monoclinic PdAg6Au2 in C2/m / r2SCAN / L* value: 87 / CIELAB a*: 0.00 / b*: 10 / chroma (C*ab): 10
hexagonal YRh6Sb4 in P-6m2 / r2SCAN / L* value: 77 / CIELAB a*: -4 / b*: 8 / chroma (C*ab): 9